First-principles data

compound, symmetry, theory, result
C26H34N2O4, "P1, triclinic", r2SCAN+rVV10, "electrons per atom (filled shells, N 2p) 3.1; band centre from the valence band top (filled shells, N 2p) -5.06 eV"
RhNi5Fe2, "Pbam, orthorhombic", r2SCAN, "electrons per atom (filled shells, Fe 3d) 6.5; band centre from the Fermi level (filled shells, Fe 3d) -3.73 eV; electrons per atom (filled shells, Ni 3d) 8.8; band centre from the Fermi level (filled shells, Ni 3d) -2.39 eV; electrons per atom (filled shells, Rh 4d) 8.5; band centre from the Fermi level (filled shells, Rh 4d) -3.09 eV"
LaAgAu4Ga2, R-3m, r2SCAN, "electrons per atom (filled shells, La 5d) 2.0; band centre from the Fermi level (filled shells, La 5d) -2.65 eV; electrons per atom (filled shells, La 4f) 0.2; band centre from the Fermi level (filled shells, La 4f) -2.13 eV; electrons per atom (filled shells, Ag 4d) 9.8; band centre from the Fermi level (filled shells, Ag 4d) -4.70 eV"
C16H36N4NiO4P2S4, "P-1, triclinic", r2SCAN+rVV10, "electrons per atom (filled shells, N 2p) 3.6; band centre from the valence band top (filled shells, N 2p) -4.85 eV; electrons per atom (filled shells, H 1s) 0.6; band centre from the valence band top (filled shells, H 1s) -5.54 eV; electrons per atom (filled shells, Ni 3d) 8.8; band centre from the valence band top (filled shells, Ni 3d) -1.01 eV"
ScRbP2S7, "C2, monoclinic", r2SCAN+rVV10, "electrons per atom (filled shells, Rb 4p) 6.0; band centre from the valence band top (filled shells, Rb 4p) -9.93 eV; electrons per atom (filled shells, Sc 3d) 1.6; electrons per atom (filled shells, P 3p) 2.8; electrons per atom (filled shells, S 3p) 4.6; band centre from the valence band top (filled shells, S 3p) -2.15 eV"
LiEu2CN2Br3, "Fd-3m, cubic", r2SCAN, "electrons per atom (filled shells, N 2p) 3.8; band centre from the valence band top (filled shells, N 2p) -5.84 eV; electrons per atom (filled shells, Br 4p) 5.5; band centre from the valence band top (filled shells, Br 4p) -5.10 eV"
MnCoZn, P3m1, r2SCAN, "electrons per atom (filled shells, Mn 3d) 5.8; band centre from the Fermi level (filled shells, Mn 3d) -2.51 eV; electrons per atom (filled shells, Co 3d) 7.9; band centre from the Fermi level (filled shells, Co 3d) -2.26 eV; electrons per atom (filled shells, Zn 3d) 10; band centre from the Fermi level (filled shells, Zn 3d) -7.45 eV"
LaHfSn3, P63/mmc, r2SCAN, "electrons per atom (filled shells, Sn 5s) 1.3; band centre from the Fermi level (filled shells, Sn 5s) -7.78 eV; electrons per atom (filled shells, Sn 5p) 2.7; band centre from the Fermi level (filled shells, Sn 5p) -2.78 eV"